Computed values

trigonal CdZnSSe (space group P3m1, trigonal), neutral selenium monovacancy (site 1 of 4), 48 atoms per supercell, pure elements as reference by r²SCAN+D4 -> defect formation enthalpy ΔHf 2.3 eV
tetragonal Pd12AuIn3 (space group P4/mmm, tetragonal), neutral palladium monovacancy (site 3 of 5), 32 atoms per supercell, pure elements as reference by r²SCAN+SOC (remark: doubtful: it includes the strain energy of another functional's geometry) -> defect formation enthalpy ΔHf 1.1 eV
orthorhombic GaBP2 (space group Pmc21, orthorhombic), neutral boron-on-gallium antisite, 32 atoms per supercell, pure elements as reference by DFT-r2SCAN -> defect formation enthalpy ΔHf 0.6 eV
monoclinic BaAlBO4 (space group Cm, monoclinic), neutral oxygen monovacancy, O-rich growth conditions by DFT-r2SCAN -> defect formation enthalpy ΔHf 6.6 eV
rhombohedral Ca4Ag3Ge (space group R-3m, rhombohedral), neutral silver-on-germanium antisite, 32 atoms per supercell, pure elements as reference by DFT (LDA) (remark: doubtful: it includes the strain energy of another functional's geometry) -> defect formation enthalpy ΔHf 0.9 eV
hexagonal Y2PtSi3 (space group P6/mmm, hexagonal), neutral yttrium monovacancy, 1a site (0, 0, 0), Y-rich conditions by DFT-r2SCAN -> defect formation enthalpy ΔHf 4.1 eV
triclinic Pb3S2Te (space group P-1, triclinic), neutral tellurium monovacancy, 24 atoms per supercell, pure elements as reference by r²SCAN+SOC (remark: doubtful: it includes the strain energy of another functional's geometry) -> defect formation enthalpy ΔHf 1.6 eV
trigonal Ca2H3Br (space group P-3m1, trigonal), neutral calcium monovacancy, 54 atoms per supercell, pure elements as reference by DFT (LDA) (remark: doubtful: it includes the strain energy of another functional's geometry) -> defect formation enthalpy ΔHf 3.4 eV
orthorhombic ScCuB (space group Cmcm, orthorhombic), neutral scandium monovacancy, 30 atoms per supercell, pure elements as reference by MS-B86bl (remark: doubtful: it includes the strain energy of another functional's geometry) -> defect formation enthalpy ΔHf 4.1 eV
tetragonal Au12AgZn3 (space group P4/mmm, tetragonal), neutral native gold interstitial, 32 atoms per supercell, pure elements as reference by DFT-PBEsol -> defect formation enthalpy ΔHf 2.8 eV
hexagonal TaCo (space group P63/mmc, hexagonal), neutral cobalt-on-tantalum antisite (16-fold site), supercell size: 36 atoms, chemical potential limit: Co-rich by DFT-HSE06 (remark: doubtful: it includes the strain energy of another functional's geometry) -> defect formation enthalpy ΔHf 1.9 eV
tetragonal HfZrAuAg (space group P4mm, tetragonal), neutral hafnium monovacancy, 32 atoms per supercell, pure elements as reference by r²SCAN+SOC (remark: doubtful: it includes the strain energy of another functional's geometry) -> defect formation enthalpy ΔHf 3.3 eV
CaIr2Sn2 (space group P4/nmm), neutral Ir-on-Sn antisite (4-fold site), 30-atom cell, from the pure elements by r²SCAN+SOC (remark: doubtful: it includes the strain energy of another functional's geometry) -> defect formation enthalpy ΔHf 1.2 eV
In3PSb2 (space group P3m1), neutral In vacancy (site 5 of 6), 36-atom cell, from the pure elements by DFT (LDA) (remark: doubtful: it includes the strain energy of another functional's geometry) -> defect formation enthalpy ΔHf 2.8 eV
monoclinic Sr2YRuO6 (space group P21/c, monoclinic), neutral oxygen monovacancy, 4e (0.34, 0.23, 0.04), O-rich environment by DFT-r2SCAN -> defect formation enthalpy ΔHf 4.2 eV
monoclinic Cd7HgSe7Te (space group Cm, monoclinic), neutral cadmium monovacancy (site 2 of 7), 32 atoms per supercell, pure elements as reference by DFT-r2SCAN -> defect formation enthalpy ΔHf 3.7 eV